Li₄Tb₃TmSe₈ [R-3m, no. 166]
functional: r2SCAN meta-GGA
electron mass (in the ab plane): 0.47 m_e
electron mass (along c): 0.60 m_e

KBa₃NpS₆ [R-3c, no. 167]
functional: r2SCAN+rVV10
electron mass (in the ab plane): 4.4 m_e
electron mass (along c): 4.9 m_e

C₁₇H₁₆O₃ [P2₁, no. 4]
functional: r2SCAN+rVV10
electron mass (along b): 1.6 m_e
electron mass (along [101]): 1.8 m_e

Ba₂HfTe₂S₂ [I4/mmm, no. 139]
functional: r2SCAN+rVV10
electron mass (in the ab plane): 0.20 m_e

C16H12ClNO3 [P-1]
functional: r2SCAN+rVV10
electron mass (along [110]): 4.3 m_e
electron mass (at 5° from [1−10]): 16 m_e

C₄H₆AgN₃O₃S [P-1, no. 2]
functional: r2SCAN+rVV10
electron mass (at 5° from [1−10]): 0.92 m_e
electron mass (at 8° from [110]): 2.3 m_e
electron mass (at 6° from the normal to the ab plane): 11 m_e

actinium oxybromide [P4/nmm, no. 129]
functional: r2SCAN meta-GGA
electron mass (in the ab plane): 0.43 m_e
electron mass (along c): 0.82 m_e

Na₃HfV₂Se₆ [C2/m, no. 12]
functional: r2SCAN meta-GGA
electron mass (along b): 25 m_e
electron mass (at 2° from a): 37 m_e

BaYZn₃CoO₇ [Cmc2₁, no. 36]
functional: r2SCAN+U
electron mass (along c): 5.8 m_e
electron mass (along a): 9.4 m_e

Ga2MoO6 [P42/mnm]
functional: r2SCAN meta-GGA
electron mass (in the ab plane): 1.3 m_e
electron mass (along c): 0.40 m_e

double perovskite Sr₂EuSbO₆
functional: r2SCAN meta-GGA
electron mass (along b): 7.5 m_e
electron mass (at 7° from a): 27 m_e
electron mass (at 7° from the normal to the ab plane): 38 m_e

K₂AuBr₇ [I4/mmm, no. 139]
functional: r2SCAN+rVV10
electron mass (in the ab plane): 0.21 m_e